Crystal	Space group	System	Method	Remark	Theoretical E_gap [eV]	observed
CsEuTaS4	No. 11	-	DFT-HSE06	-	2.15	-
HfAgIn2	P4/mmm	-	DFT-r2SCAN	-	0.00	-
Ti6HfNb2In3	Cmmm	-	DFT-HSE06	-	0.00	-
Ho4Ir7Ge6	No. 229	-	DFT-r2SCAN	4f levels left out	0.00	-
CoIn	No. 191	-	DFT-HSE06	-	0.00	-
K3CuH4	No. 59	-	DFT-HSE06	-	3.43	-
La4Pd	No. 87	-	DFT-r2SCAN	-	0.00	-
RbBaVF6	No. 156	-	DFT-HSE06	-	3.67	-
silver gallium diselenide	No. 38	-	DFT-HSE06	-	0.00	AgGaSe2 (I-42d): band gap 1.8 eV
gamma-InSe	R3m	-	vdW-DF-cx	-	0.30	band gap 1.25 eV (γ, single crystal, 298 K, PL peak energy, exfoliated multilayer flake about 20 nm thick, photoluminescence)
AsN4S4F5	No. 11	-	DFT-HSE06	-	2.19	-
1T-titanium(IV) sulfide	No. 164	[1-100], [11-20] shear strain component = +3.6%	HSE06+D3(BJ)	doubtful	0.21	unstrained TiS2 (C6 (CdI2 type), P-3m1): optical gap 0.7 eV (298 K, near-stoichiometric, slightly Ti-rich)
AgSiBO4	No. 82	-	DFT-HSE06	-	4.45	-
Sr2Bi2Se5	No. 164	-	r2SCAN+rVV10	-	0.96	-
RbPbYCl6	No. 163	-	DFT-HSE06	-	5.59	-
Sn6STe5	No. 164	at 1 GPa	DFT-HSE06	-	0.00	-
Fr2GaCl5	No. 107	-	DFT-HSE06	-	4.90	-
ScGaO3	No. 12	-	DD-r2SCANH with spin-orbit coupling	-	6.57	-
Ba2B6O9(OH)4	No. 4	-	DFT-HSE06	-	7.23	-
Hf2W6Be6SiC12	No. 12	-	DFT-HSE06	-	0.00	-
half-Heusler TiIrAs	-	at 4 GPa	mBJ	-	1.28	-
Ca3PdAs2	No. 62	start: r²SCAN	GW (G0W0@r2SCAN)	-	0.71	-
W2NiPt	No. 47	same cell size and shape as W2RuPt	DFT-HSE06	-	0.00	-
Zr2TiWS8	No. 164	-	rev-vdW-DF2	-	0.00	-